First-principles data

MACE-MPA-0 (machine-learned potential) predicts that InAlBP3 in P3m1 has a min. optical phonon freq. at Γ (imag. as negative) of 61.34 cm^-1. DFT (r2SCAN) predicts that AgMgCuS2 in Pccm (at 1.5 GPa) has a min. optical phonon freq. at Γ (imag. as negative) of 18.50 cm^-1. DFT (r2SCAN) gives MgAg2SnS4 in P-42m (-3% biaxial strain in the (001) plane, other dimensions held) a min. optical phonon freq. at Γ (imag. as negative) of 12.00 cm^-1. DFT (PBEsol) gives CrCo2Sn in Fm-3m a min. optical phonon freq. at Γ (imag. as negative) of 207.5 cm^-1. optB88-vdW gives PtGeSi in Imm2 a min. optical phonon freq. at Γ (imag. as negative) of -58.47 cm^-1. DFT (r2SCAN) predicts that CoRu7 in Fm-3m has a min. optical phonon freq. at Γ (imag. as negative) of 110.9 cm^-1. vdW-DF predicts that CaMgAu2 in P4/mmm (+3.6% shear strain between [100] and [001]) has a min. optical phonon freq. at Γ (imag. as negative) of 59.03 cm^-1. optPBE-vdW gives Sc2Se2Te in R3m a min. optical phonon freq. at Γ (imag. as negative) of 55.60 cm^-1. hybrid DFT (HSE06) predicts that GaVO4 in I-4 has a min. optical phonon freq. at Γ (imag. as negative) of 59.63 cm^-1. PET-OMat-S (machine-learned potential) predicts that TaNb2Mo5 in I4/mmm (-1.5% biaxial strain in the (001) plane) has a min. optical phonon freq. at Γ (imag. as negative) of 127.1 cm^-1. DFT (r2SCAN) gives Nb3Cu2 in I4/mmm a min. optical phonon freq. at Γ (imag. as negative) of 102.8 cm^-1. hybrid DFT (HSE06) predicts that ZrRh2Pd in P4/mmm has a min. optical phonon freq. at Γ (imag. as negative) of 149.7 cm^-1. DFT (PBEsol) predicts that SrLa2Au in P4mm has a min. optical phonon freq. at Γ (imag. as negative) of 51.63 cm^-1. DFT (PBEsol) predicts that brownmillerite Sr2In2O5 (+2.4% biaxial strain in the (100) plane, other dimensions held) has a min. optical phonon freq. at Γ (imag. as negative) of 16.68 cm^-1. DFT (PBEsol) predicts that Ta2CrCo in Fm-3m (on the lattice of Ta2CrRu) has a min. optical phonon freq. at Γ (imag. as negative) of 146.4 cm^-1. DFT (r2SCAN) predicts that Cd5S2Se2Te in R3m has a min. optical phonon freq. at Γ (imag. as negative) of 22.21 cm^-1. DFT (PBEsol) gives Au4Zn in I4/mmm a min. optical phonon freq. at Γ (imag. as negative) of 53.77 cm^-1, a phonon-induced electrical resistivity parallel to the basal plane at room temperature of 5.358 μΩ cm, a ρ_c (phonon-limited, 300 K) of 6.119 μΩ cm, an EPC constant λ of 0.315 and an electronic MFP λ_e (T = 300 K) of 17.20 nm. DFT (PBEsol) predicts that Na2AuCuTe2 in P-6m2 has a min. optical phonon freq. at Γ (imag. as negative) of -29.32 cm^-1. DFT (r2SCAN) gives In2Al3P3Sb2 in R3m a min. optical phonon freq. at Γ (imag. as negative) of 32.29 cm^-1. DFT (PBEsol) gives HgSb2Te2Cl2 in C2/m a min. optical phonon freq. at Γ (imag. as negative) of 20.78 cm^-1. DFT (r2SCAN) predicts that KNa2InCl6 in R-3 has a min. optical phonon freq. at Γ (imag. as negative) of 65.82 cm^-1, an average high-frequency dielectric constant of 2.510, a n_avg (long-wavelength limit, mean over directions) of 1.584 and a signed birefringence (n_ε − n_ω) of 0.033. SevenNet-l3i5 (machine-learned potential) predicts that NbTiGe in I4/mmm has a min. optical phonon freq. at Γ (imag. as negative) of 101.5 cm^-1. DFT (PBEsol) predicts that TaMn4Ru in F-43m (+1% biaxial strain in the (111) plane) has a min. optical phonon freq. at Γ (imag. as negative) of 102.9 cm^-1. DFT (r2SCAN) predicts that RbGaH4 in F-43m has a min. optical phonon freq. at Γ (imag. as negative) of 37.52 cm^-1, an average high-frequency dielectric constant of 2.517, a n_avg (long-wavelength limit, mean over directions) of 1.586 and a signed birefringence (n_ε − n_ω) of 0.000.